PaAcPb$_2$Se$_6$ (space group R3, No. 146)
functional: r²SCAN+rVV10
calculated VBM–CBM gap: 1.47 eV

C$_6$H$_{14}$F$_4$HfN$_2$O$_2$ (space group C2/c, No. 15)
functional: HSE06
calculated VBM–CBM gap: 6.17 eV